Calculated properties

LDA predicts that Ge₃Sb₄ (space group P31c) has a unit cell volume (28 atoms) of 833.3 Å³.

HSE06 gives Sn₂Ge₃S₂Se₃ (space group R3m) a unit cell volume (hexagonal axes) of 724.3 Å³ and a number of formula units Z of 3.